Calculated properties

r²SCAN+SOC run on Hf-V-W compound HfV₄W (space group F4̄3m, #216) finished: volume of the unit cell = 358.9 Å³, number of formula units Z = 4
DFT (r2SCAN) run on lithium cadmium zinc phosphide (Li₂CdZnP₂) (space group P4̄m2, #115) finished: volume of the unit cell = 102.7 Å³, number of atoms in the cell = 6, volume per atom = 17.12 Å³
hybrid DFT (HSE06) run on S₄Sc₄Te₃ (space group C2/m, #12) finished: volume of the unit cell = 520.1 Å³, number of formula units Z = 2
DFT (r2SCAN) run on Hf-Zr-Pt compound Hf₃Zr₃Pt₄ (space group Pm, #6) finished: volume of the unit cell = 199.8 Å³, number of atoms in the cell = 10
TM run on MgNOSc (space group P4/mmm, #123) finished: volume of the unit cell = 42.50 Å³, number of atoms in the cell = 4, volume per atom = 10.63 Å³
PET-OMAD-S (machine-learned potential) run on CN₃Nb₂V₂ (space group P4mm, #99) finished: volume of the unit cell = 77.74 Å³, number of formula units Z = 1
DFT (r2SCAN) run on aluminum scandium indium nitride (AlScIn₂N₄) (space group Cmmm, #65) finished: volume of the unit cell = 181.1 Å³, number of formula units Z = 2, volume per atom = 11.32 Å³
hybrid DFT (HSE06) run on Ca-Co-Ni-Ga compound Ca₄CoNi₃Ga₈ (space group Cm, #8) finished: volume of the unit cell = 580.0 Å³, number of formula units Z = 2, volume per atom = 18.12 Å³
DFT (r2SCAN) run on V-W compound V₃W (space group Pm3̄n, #223) finished: volume of the unit cell (Z = 2) = 113.4 Å³
DFT (r2SCAN) run on NaIrSbO6 (space group P2/c) finished: volume of the unit cell (18 atoms) = 239.6 Å³
DFT-PBEsol run on lanthanum cobalt gallium oxide (La₂CoGaO₆) (space group R3̄, #148) finished: volume of the unit cell (hexagonal axes, 30 atoms) = 335.4 Å³
r²SCAN+SOC run on BeCu2SnS4 (space group I-4) finished: volume of the unit cell (Z = 2) = 293.8 Å³
DFT (LDA) run on NiAgCu2 (space group P-3m1) finished: volume of the unit cell = 48.43 Å³, number of formula units Z = 1, volume per atom = 12.11 Å³
DFT (r2SCAN) run on Nb-Al compound Nb₃Al (space group P4/mmm, #123) finished: volume of the unit cell (4 atoms) = 69.71 Å³, volume per atom = 17.43 Å³
DFT (r2SCAN) run on lanthanum manganese vanadium oxide (LaMn₃V₄O₁₂) (space group Im3̄, #204) finished: volume of the unit cell = 414.0 Å³, number of formula units Z = 2, volume per atom = 10.35 Å³
DFT (r2SCAN) run on AlGe₂K₃Na₂S₈ (space group C2, #5) finished: volume of the unit cell (32 atoms) = 877.1 Å³, volume per atom = 27.41 Å³